First-principles data

According to r2SCAN, CeMn4Al8 (I4/mmm) has a largest spin magnetic moment in an atom-centered sphere of 2.89 μB.
According to r2SCAN, V2Fe2Co2GaAl (P-4m2) has a largest spin magnetic moment in an atom-centered sphere of 1.66 μB and an energy by which the best altermagnetic configuration is favored over the best non-altermagnetic one of -0.3 meV per magnetic atom.
At the r2SCAN level, Li3US4 (lithium uranium sulfide) (I4/mmm, #139) shows a largest spin magnetic moment in an atom-centered sphere of 1.17 μB.
At the r2SCAN level, intermetallic Mn7Ru6 (C2, #5) shows a largest spin magnetic moment in an atom-centered sphere of 3.26 μB.
At the r2SCAN+rVV10 level, intermetallic Ca2EuBi2 (P-3m1, #164) shows a largest spin magnetic moment in an atom-centered sphere of 6.96 μB.
At the r2SCAN+U level, BaCaCuO3 (barium calcium copper oxide) (C2/m, #12) shows a largest spin magnetic moment in an atom-centered sphere of 0.53 μB.
At the r2SCAN level, intermetallic YMg6Ti (P4/mmm, #123) shows a largest spin magnetic moment in an atom-centered sphere of 1.84 μB.
According to r2SCAN, intermetallic La5Co2Cu2 (Ima2, #46) has a largest spin magnetic moment in an atom-centered sphere of 0.38 μB, a splitting between spin-up and spin-down bands averaged over the top 1 eV of filled states of 0.019 eV and an average spin splitting within 1 eV above the conduction band minimum of 0.011 eV.
According to r2SCAN, NaBaCrH6 (sodium barium chromium hydride) (F-43m, #216) has a largest spin magnetic moment in an atom-centered sphere of 2.08 μB.
At the r2SCAN level, K2UTe3O12 (R-3m, #166) shows a largest spin magnetic moment in an atom-centered sphere of 0.94 μB.
According to r2SCAN+rVV10, FeVSe2 (iron vanadium selenide) (P2_1/c, #14) has a largest spin magnetic moment in an atom-centered sphere of 2.93 μB and an energy by which the best altermagnetic configuration is favored over the best non-altermagnetic one of -170 meV per magnetic atom.
According to r2SCAN+rVV10, Na3YU2Se6 (sodium yttrium uranium selenide) (C2/m, #12) has a largest spin magnetic moment in an atom-centered sphere of 2.63 μB.
According to r2SCAN, Ca2AgNpO6 (C2/m) has a largest spin magnetic moment in an atom-centered sphere of 0.95 μB.
According to r2SCAN, V2Fe3Ge (vanadium iron germanide) (P6_3/mmc, #194) has a largest spin magnetic moment in an atom-centered sphere of 2.48 μB.
At the r2SCAN level, TaMn2Pd9 (P4/mmm) shows a largest spin magnetic moment in an atom-centered sphere of 4.21 μB.